Na3Cu2US6 [C2/m, #12] was studied in r2SCAN, where its distance to the convex hull equals 114 meV/atom, its cohesive energy per atom equals 3.90 eV atom⁻¹, its DOS at the Fermi level equals 0.29 per eV per atom, its unrenormalized Sommerfeld coefficient γ_0 equals 8.3 mJ/(mol K²), its ρ_calc equals 4.30 g/cc and its formation enthalpy with spin-orbit coupling equals -1.062 eV atom⁻¹.

Y2MgIn9 [P4/mmm, #123] was studied in r2SCAN, where its distance to the convex hull equals 26 meV/atom, its cohesive energy per atom equals 2.98 eV atom⁻¹, its DOS at the Fermi level equals 0.43 per eV per atom, its unrenormalized Sommerfeld coefficient γ_0 equals 12.1 mJ/(mol K²) and its ρ_calc equals 6.99 g/cc.

Within r2SCAN, V5Se8 [C2/m, #12] is found to have a distance to the convex hull of 0.0 meV/atom, a cohesive energy per atom of 4.33 eV atom⁻¹, a DOS at the Fermi level of 0.06 per eV per atom, an unrenormalized Sommerfeld coefficient γ_0 of 1.8 mJ/(mol K²) and a ρ_calc of 5.59 g/cc.

Ni2PdSe6 [C2/m] was studied in r2SCAN+rVV10, where its distance to the convex hull equals 11 meV/atom, its cohesive energy per atom equals 3.71 eV atom⁻¹, its DOS at the Fermi level equals 0.42 per eV per atom, its unrenormalized Sommerfeld coefficient γ_0 equals 8.91 mJ/(mol K²) and its ρ_calc equals 6.89 g/cc.

Within r2SCAN, Pd2ZrSb [P63/mmc, #194] is found to have a distance to the convex hull of 89 meV/atom, a cohesive energy per atom of 4.83 eV atom⁻¹, a DOS at the Fermi level of 0.59 per eV per atom, an unrenormalized Sommerfeld coefficient γ_0 of 5.52 mJ/(mol K²), a ρ_calc of 9.46 g/cc and a formation enthalpy with spin-orbit coupling of -0.720 eV atom⁻¹.

Within r2SCAN, ThVB4 [Cmmm, #65] is found to have a distance to the convex hull of 0.0 meV/atom, a cohesive energy per atom of 6.61 eV atom⁻¹, a DOS at the Fermi level of 0.09 per eV per atom, an unrenormalized Sommerfeld coefficient γ_0 of 1.26 mJ/(mol K²), a ρ_calc of 8.19 g/cc and a formation enthalpy with spin-orbit coupling of -0.714 eV atom⁻¹.

Within r2SCAN, Ca2PtCuN [P4/mmm, #123] is found to have a distance to the convex hull of 89 meV/atom, a cohesive energy per atom of 4.43 eV atom⁻¹, a DOS at the Fermi level of 0.10 per eV per atom, an unrenormalized Sommerfeld coefficient γ_0 of 1.15 mJ/(mol K²), a ρ_calc of 6.65 g/cc and a formation enthalpy with spin-orbit coupling of -0.684 eV atom⁻¹.

Within r2SCAN, Ta2Pd9Ga [P4/mmm] is found to have a distance to the convex hull of 46 meV/atom, a cohesive energy per atom of 5.10 eV atom⁻¹, a DOS at the Fermi level of 0.61 per eV per atom, an unrenormalized Sommerfeld coefficient γ_0 of 17.4 mJ/(mol K²), a ρ_calc of 12.77 g/cc and a formation enthalpy with spin-orbit coupling of -0.465 eV atom⁻¹.

Within r2SCAN, La6AgSi2 [Immm, #71] is found to have a distance to the convex hull of 31 meV/atom, a cohesive energy per atom of 4.41 eV atom⁻¹, a DOS at the Fermi level of 0.95 per eV per atom, an unrenormalized Sommerfeld coefficient γ_0 of 20.25 mJ/(mol K²) and a ρ_calc of 5.93 g/cc.

LaPdAu2 [Pmmn] was studied in r2SCAN, where its distance to the convex hull equals 69 meV/atom, its cohesive energy per atom equals 4.46 eV atom⁻¹, its DOS at the Fermi level equals 0.34 per eV per atom, its unrenormalized Sommerfeld coefficient γ_0 equals 3.24 mJ/(mol K²), its ρ_calc equals 12.71 g/cc and its formation enthalpy with spin-orbit coupling equals -0.746 eV atom⁻¹.

Ba4N12Te [R-3, #148] was studied in r2SCAN, where its distance to the convex hull equals 82 meV/atom, its cohesive energy per atom equals 4.53 eV atom⁻¹, its DOS at the Fermi level equals 0.42 per eV per atom, its unrenormalized Sommerfeld coefficient γ_0 equals 16.7 mJ/(mol K²), its ρ_calc equals 4.14 g/cc and its formation enthalpy with spin-orbit coupling equals -0.532 eV atom⁻¹.

Within r2SCAN, CrMnFeAl [R3m, #160] is found to have a distance to the convex hull of 160 meV/atom, a cohesive energy per atom of 3.76 eV atom⁻¹, a DOS at the Fermi level of 0.48 per eV per atom, an unrenormalized Sommerfeld coefficient γ_0 of 4.52 mJ/(mol K²) and a ρ_calc of 6.11 g/cc.

CuIn2 [Fm-3m, #225] was studied in r2SCAN, where its distance to the convex hull equals 0.0 meV/atom, its cohesive energy per atom equals 2.98 eV atom⁻¹, its DOS at the Fermi level equals 0.32 per eV per atom, its unrenormalized Sommerfeld coefficient γ_0 equals 2.25 mJ/(mol K²) and its ρ_calc equals 7.81 g/cc.

Within r2SCAN+U, quadruple perovskite Cu3CdFe4O12 is found to have a distance to the convex hull of 74 meV/atom, a DOS at the Fermi level of 0.09 per eV per atom, an unrenormalized Sommerfeld coefficient γ_0 of 4.4 mJ/(mol K²) and a ρ_calc of 6.02 g/cc.

Cr6GaSi [Pm-3, #200] was studied in r2SCAN, where its distance to the convex hull equals 74 meV/atom, its cohesive energy per atom equals 3.60 eV atom⁻¹, its DOS at the Fermi level equals 0.42 per eV per atom, its unrenormalized Sommerfeld coefficient γ_0 equals 7.92 mJ/(mol K²) and its ρ_calc equals 6.85 g/cc.

Within r2SCAN, Zn2Ga9Al [P4/mmm] is found to have a distance to the convex hull of 151 meV/atom, a cohesive energy per atom of 2.52 eV atom⁻¹, a DOS at the Fermi level of 0.38 per eV per atom, an unrenormalized Sommerfeld coefficient γ_0 of 10.9 mJ/(mol K²) and a ρ_calc of 6.22 g/cc.

Within r2SCAN, Mg5Rh4Pt [P4/mmm, #123] is found to have a distance to the convex hull of 12 meV/atom, a cohesive energy per atom of 4.16 eV atom⁻¹, a DOS at the Fermi level of 0.39 per eV per atom, an unrenormalized Sommerfeld coefficient γ_0 of 9.1 mJ/(mol K²), a ρ_calc of 8.14 g/cc and a formation enthalpy with spin-orbit coupling of -0.553 eV atom⁻¹.

Within r2SCAN+U, SrCa7Mn7TiO21 [P1, #1] is found to have a distance to the convex hull of 97 meV/atom, a DOS at the Fermi level of 0.08 per eV per atom, an unrenormalized Sommerfeld coefficient γ_0 of 7.0 mJ/(mol K²) and a ρ_calc of 4.24 g/cc.

ZrMn6GaGe5 [P-6m2, #187] was studied in r2SCAN, where its distance to the convex hull equals 12 meV/atom, its cohesive energy per atom equals 3.93 eV atom⁻¹, its DOS at the Fermi level equals 0.32 per eV per atom, its unrenormalized Sommerfeld coefficient γ_0 equals 9.6 mJ/(mol K²) and its ρ_calc equals 7.66 g/cc.

Within r2SCAN, Mg3Rh2Si [Fd-3m] is found to have a distance to the convex hull of 0.0 meV/atom, a cohesive energy per atom of 4.06 eV atom⁻¹, a DOS at the Fermi level of 0.48 per eV per atom, an unrenormalized Sommerfeld coefficient γ_0 of 6.84 mJ/(mol K²) and a ρ_calc of 5.28 g/cc.

GdPd2Cd [P63/mmc, #194] was studied in r2SCAN, where its distance to the convex hull equals 0.0 meV/atom, its cohesive energy per atom equals 4.05 eV atom⁻¹, its DOS at the Fermi level equals 0.43 per eV per atom, its unrenormalized Sommerfeld coefficient γ_0 equals 4.08 mJ/(mol K²) and its ρ_calc equals 9.87 g/cc.

Within r2SCAN, Zr2TiInN [P4/mmm, #123] is found to have a distance to the convex hull of 37 meV/atom, a cohesive energy per atom of 5.67 eV atom⁻¹, a DOS at the Fermi level of 0.35 per eV per atom, an unrenormalized Sommerfeld coefficient γ_0 of 4.10 mJ/(mol K²) and a ρ_calc of 6.94 g/cc.

La3PdPt2In3 [P-62m, #189] was studied in r2SCAN, where its distance to the convex hull equals 0.0 meV/atom, its cohesive energy per atom equals 4.88 eV atom⁻¹, its DOS at the Fermi level equals 0.82 per eV per atom, its unrenormalized Sommerfeld coefficient γ_0 equals 17.46 mJ/(mol K²), its ρ_calc equals 9.65 g/cc and its formation enthalpy with spin-orbit coupling equals -1.036 eV atom⁻¹.

Ca2Zn4In3Al [P-4m2, #115] was studied in r2SCAN, where its distance to the convex hull equals 75 meV/atom, its cohesive energy per atom equals 2.39 eV atom⁻¹, its DOS at the Fermi level equals 0.36 per eV per atom, its unrenormalized Sommerfeld coefficient γ_0 equals 8.5 mJ/(mol K²) and its ρ_calc equals 5.48 g/cc.

Within r2SCAN, CrRh5Al4 [P4/mmm, #123] is found to have a distance to the convex hull of 10 meV/atom, a cohesive energy per atom of 5.46 eV atom⁻¹, a DOS at the Fermi level of 0.49 per eV per atom, an unrenormalized Sommerfeld coefficient γ_0 of 11.5 mJ/(mol K²) and a ρ_calc of 8.38 g/cc.

Within r2SCAN, Ta3W4Mo2 [P-3m1, #164] is found to have a distance to the convex hull of 70 meV/atom, a cohesive energy per atom of 7.52 eV atom⁻¹, a DOS at the Fermi level of 0.40 per eV per atom, an unrenormalized Sommerfeld coefficient γ_0 of 8.55 mJ/(mol K²), a ρ_calc of 16.54 g/cc and a formation enthalpy with spin-orbit coupling of -0.077 eV atom⁻¹.

MnAsS4 [C2/m, #12] was studied in r2SCAN+rVV10, where its distance to the convex hull equals 52 meV/atom, its cohesive energy per atom equals 3.56 eV atom⁻¹, its DOS at the Fermi level equals 0.15 per eV per atom, its unrenormalized Sommerfeld coefficient γ_0 equals 2.10 mJ/(mol K²) and its ρ_calc equals 3.71 g/cc.

Within r2SCAN, Mg17CuZn11 [Cm, #8] is found to have a distance to the convex hull of 38 meV/atom, a cohesive energy per atom of 1.77 eV atom⁻¹, a DOS at the Fermi level of 0.32 per eV per atom, an unrenormalized Sommerfeld coefficient γ_0 of 21.8 mJ/(mol K²) and a ρ_calc of 3.80 g/cc.

Ca3ZnGa2 [Cmmm] was studied in r2SCAN, where its distance to the convex hull equals 52 meV/atom, its cohesive energy per atom equals 2.64 eV atom⁻¹, its DOS at the Fermi level equals 0.49 per eV per atom, its unrenormalized Sommerfeld coefficient γ_0 equals 6.90 mJ/(mol K²) and its ρ_calc equals 3.70 g/cc.

TiVMnCo [P4mm, #99] was studied in r2SCAN, where its distance to the convex hull equals 112 meV/atom, its cohesive energy per atom equals 4.53 eV atom⁻¹, its DOS at the Fermi level equals 0.77 per eV per atom, its unrenormalized Sommerfeld coefficient γ_0 equals 7.20 mJ/(mol K²) and its ρ_calc equals 7.11 g/cc.

Y2NiFeO6 [P21/c, #14] was studied in r2SCAN+U, where its distance to the convex hull equals 12 meV/atom, its DOS at the Fermi level equals 0.12 per eV per atom, its unrenormalized Sommerfeld coefficient γ_0 equals 2.9 mJ/(mol K²) and its ρ_calc equals 5.87 g/cc.

Within r2SCAN, CoPdGe2 [Pmc21, #26] is found to have a distance to the convex hull of 10 meV/atom, a cohesive energy per atom of 4.40 eV atom⁻¹, a DOS at the Fermi level of 0.15 per eV per atom, an unrenormalized Sommerfeld coefficient γ_0 of 1.40 mJ/(mol K²) and a ρ_calc of 8.88 g/cc.